Computed values

When BS2 (boron disulfide) [P21/c, No. 14] is calculated with r2SCAN+rVV10, the Cv (T = 50 K) is 14.7 J/(mol K), the Cv (T = 100 K) is 26.7 J/(mol K), the Cv (T = 200 K) is 43.2 J/(mol K), the Cv (T = 298 K) is 53.4 J/(mol K), the Cv (T = 600 K) is 66.9 J/(mol K) and the Cv (T = 1000 K) is 71.7 J/(mol K). When CaLaInAl [F-43m] is calculated with r2SCAN, the E_hull is 114 meV/atom, the energy of cohesion is 3.45 eV per atom, the electronic density of states at the Fermi level N(EF) is 0.60 per eV per atom, the Sommerfeld constant without mass enhancement is 5.64 mJ/(mol K²) and the density is 4.70 g/cm3. When Al4NiCuRh6 [I4/mmm, No. 139] is calculated with PBEsol+DMFT, the Sommerfeld parameter γ is 29.44 mJ/(mol K²). We ran PBEsol+DMFT on Sc6MnAs2 [P-62m] and found that its Sommerfeld parameter γ is 11.502 mJ/(mol K²). When RhNaRb2F6 [Fm-3m, No. 225] is calculated with r2SCAN, the entropy of lattice vibrations at 50 K is 32 J/(mol K), the entropy of lattice vibrations at 100 K is 99 J/(mol K), the entropy of lattice vibrations at 200 K is 213 J/(mol K), the entropy of lattice vibrations at 298 K is 295 J/(mol K), the entropy of lattice vibrations at 600 K is 457 J/(mol K) and the entropy of lattice vibrations at 1000 K is 582 J/(mol K). When ZnNiTi2 [Pmma, No. 51] is calculated with r2SCAN, the E_hull is 41 meV/atom, the energy of cohesion is 4.16 eV per atom, the electronic density of states at the Fermi level N(EF) is 0.60 per eV per atom, the Sommerfeld constant without mass enhancement is 5.64 mJ/(mol K²) and the density is 6.32 g/cm3. When Co3Ga [I4/mmm] is calculated with PBEsol+DMFT, the Sommerfeld parameter γ is 66.88 mJ/(mol K²). We ran r2SCAN on SrRh2B2 [Fddd] and found that its entropy of lattice vibrations at 50 K is 8.5 J/(mol K), its entropy of lattice vibrations at 100 K is 33.5 J/(mol K), its entropy of lattice vibrations at 200 K is 82.0 J/(mol K), its entropy of lattice vibrations at 298 K is 119.5 J/(mol K), its entropy of lattice vibrations at 600 K is 197.5 J/(mol K) and its entropy of lattice vibrations at 1000 K is 259.0 J/(mol K). We ran r2SCAN on Cu5Zn8(s) and found that its relative formation volume is -3.48 %, its enthalpy of formation is -156 kJ/mol, its energy above the convex hull of competing phases is -52 kJ/mol, its tensile modulus is 192 GPa, its bulk modulus B is 126 GPa and its isotropic shear modulus G is 77 GPa. We ran r2SCAN on Ir6Sc2P [Fm-3m, No. 225] and found that its E_hull is 40 meV/atom, its energy of cohesion is 6.77 eV per atom, its electronic density of states at the Fermi level N(EF) is 0.42 per eV per atom, its Sommerfeld constant without mass enhancement is 8.82 mJ/(mol K²), its density is 15.19 g/cm3 and its heat of formation with spin-orbit effects included is -0.713 eV per atom. When Magnéli phase V5O9 is calculated with r2SCAN, the E_hull is 0.0 meV/atom, the energy of cohesion is 6.16 eV per atom, the electronic density of states at the Fermi level N(EF) is 0.27 per eV per atom, the Sommerfeld constant without mass enhancement is 8.8 mJ/(mol K²) and the density is 4.74 g/cm3. When Nb5Ta4 [P-3m1, No. 164] is calculated with r2SCAN, the E_hull is 6 meV/atom, the energy of cohesion is 7.11 eV per atom, the electronic density of states at the Fermi level N(EF) is 1.26 per eV per atom, the Sommerfeld constant without mass enhancement is 26.73 mJ/(mol K²), the density is 12.17 g/cm3 and the heat of formation with spin-orbit effects included is -0.003 eV per atom. When In4Ag2EuNa [Amm2, No. 38] is calculated with r2SCAN, the E_hull is 17 meV/atom, the energy of cohesion is 2.65 eV per atom, the electronic density of states at the Fermi level N(EF) is 0.42 per eV per atom, the Sommerfeld constant without mass enhancement is 7.92 mJ/(mol K²) and the density is 7.24 g/cm3. When ErAlGe [Cmcm] is calculated with r2SCAN, the E_hull is 0.0 meV/atom, the electronic density of states at the Fermi level N(EF) is 0.25 per eV per atom, the Sommerfeld constant without mass enhancement is 1.77 mJ/(mol K²) and the density is 7.51 g/cm3. We ran PET-OMAD-S (machine-learned potential) on RuIr2 [Immm, No. 71] and found that its lowest q = 0 optical phonon frequency ν_opt (minus sign if imaginary) is 132.9 cm-1, its linear CTE α_avg (300 K) is 6.287 ppm/°C, its Grüneisen γ(300 K) is 2.412, its molar heat capacity at constant pressure and 300 K is 72.00 J/(mol K) and its S_298.15 is 97.32 J/(mol K). When ZrHfSi2O8 [I-4m2, No. 119] is calculated with r2SCAN, the Cv (T = 50 K) is 17 J/(mol K), the Cv (T = 100 K) is 67 J/(mol K), the Cv (T = 200 K) is 150 J/(mol K), the Cv (T = 298 K) is 198 J/(mol K), the Cv (T = 600 K) is 262 J/(mol K) and the Cv (T = 1000 K) is 284 J/(mol K).